Simulation summary

* CaNi2O4 [No. 2]: r²SCAN+U G 71.6 GPa, Young's modulus E 179 GPa, lateral contraction ratio ν 0.25, crystal density 4.63 g/cc, K 115 GPa, Ranganathan–Ostoja-Starzewski anisotropy index 0.74
* CaO6PtTe [No. 149]: r²SCAN G 55.9 GPa, Young's modulus E 144 GPa, lateral contraction ratio ν 0.29, crystal density 6.47 g/cc, K 102 GPa, Ranganathan–Ostoja-Starzewski anisotropy index 0.68
* alpha-neodymium metaborate: r²SCAN G 58.8 GPa, Young's modulus E 154 GPa, lateral contraction ratio ν 0.31, crystal density 4.46 g/cc, K 127 GPa, Ranganathan–Ostoja-Starzewski anisotropy index 3.7
* BiLu2O2 [No. 139]: r²SCAN G 37 GPa, Young's modulus E 97 GPa
* BaAu2Bi2 [I4/mmm]: r²SCAN+rVV10 G 14.2 GPa, Young's modulus E 39.7 GPa, lateral contraction ratio ν 0.40, crystal density 11.1 g/cc, K 64.3 GPa, Ranganathan–Ostoja-Starzewski anisotropy index 1.5
* CuPtTi [No. 107]: r²SCAN G 62.6 GPa, Young's modulus E 169 GPa, lateral contraction ratio ν 0.35, crystal density 11.8 g/cc, K 189 GPa, Ranganathan–Ostoja-Starzewski anisotropy index 4.1
* B2CoFe [No. 26]: r²SCAN G 155 GPa, Young's modulus E 392 GPa
* C6H6BrClKNO3S [No. 14]: r²SCAN+rVV10 G 6.6 GPa, Young's modulus E 17.5 GPa, lateral contraction ratio ν 0.32, crystal density 2.16 g/cc, K 15.4 GPa, Ranganathan–Ostoja-Starzewski anisotropy index 1.4